With r2SCAN, we obtain for PdNdAs (P6₃/mmc, no. 194) an absorption of a small sphere in water (400 to 700 nm) of 14 μm²/μm³ and an absorption of a small sphere in water (700 to 1350 nm) of 2.6 μm²/μm³.
Calculations on TiVCr (Imma) with r2SCAN yield an absorption of a small sphere in water (400 to 700 nm) of 9.7 μm²/μm³ and an absorption of a small sphere in water (700 to 1350 nm) of 3.3 μm²/μm³.
With r2SCAN, we obtain for GaPdYCa (Amm2, no. 38) an absorption of a small sphere in water (400 to 700 nm) of 30 μm²/μm³ and an absorption of a small sphere in water (700 to 1350 nm) of 5.7 μm²/μm³.
Calculations on IrRhScSi₂ (I4̄m2, no. 119) with r2SCAN yield an absorption of a small sphere in water (400 to 700 nm) of 18 μm²/μm³ and an absorption of a small sphere in water (700 to 1350 nm) of 5.1 μm²/μm³.